First-principles data

Mg₂CdS₂Se (Cmc2₁, orthorhombic) by mTASK => absorption edge at α = 10 μm⁻¹ 5.191 eV, reflectance at 589 nm 10.04 %, refractive index at a wavelength of 589 nm 1.928, extinction coefficient κ (λ = 589 nm) 0.000, refractive index at a wavelength of 193 nm 2.129, extinction coefficient κ (λ = 193 nm) 0.815